First-principles data

Task: estimate the r2SCAN result for Mn₄Co₈GaSi₃ (R3̄m).
Answer: modulus of elasticity in shear 123 GPa, E-modulus 312 GPa, Poisson's ratio ν 0.27, mass per unit volume 7.97 g cm⁻³, bulk modulus under hydrostatic loading 227 GPa and A^U 0.69